Simulation summary

r2SCAN run on CoP2 (space group Pa-3) finished: net moment per formula unit = 0.00 μB
rev-vdW-DF2 run on AsTe2 (space group C2/m, no. 12) finished: net moment per formula unit = 0.00 μB
optPBE-vdW run on manganese platinum bismuth oxide MnPtBi2O8 (space group Cmmm, no. 65) (remark: other calculations of this phase find no net moment) finished: net moment per formula unit = 2.91 μB
PBE run on Mg3Au (space group P63/mmc) finished: net moment per formula unit = 0.00 μB
r²SCAN+U+rVV10 run on TiSbO2(CO3) (space group Cmcm, no. 63) finished: net moment per formula unit = 0.00 μB
r2SCAN run on Sc6NiIn2 (space group P-62m) finished: net moment per formula unit = 3.19 μB
r2SCAN run on cesium potassium molybdenum fluoride Cs2KMoF6 (space group Fm-3m, no. 225) finished: net moment per formula unit = 3.0 μB
r2SCAN run on Mn4NiPt5 (space group Pmmm) finished: net moment per formula unit = 0.00 μB
r²SCAN+rVV10 run on K3TlBr4 (space group Pm-3m) finished: net moment per formula unit = 0.00 μB
r²SCAN+rVV10 run on hexagonal WC (space group P-6m2, no. 187) finished: net moment per formula unit = 0.00 μB
r2SCAN run on hexagonal ZrRuP finished: net moment per formula unit = 0.00 μB
r2SCAN run on intermetallic Pt2InGa (space group P2_1/m, no. 11) finished: net moment per formula unit = 0.00 μB